Computed values

Formula & Space group & Functional & Result \\
\hline
cubic tungstic oxide & - & r²SCAN & unit-cell volume (4 atoms) 55.21 Å³; volume per atom 13.80 Å³ \\
orthorhombic CsCuAuVTe₄ & #33 & r2SCAN+rVV10 & volume of the conventional unit cell 1008 Å³; number of formula units Z 4 \\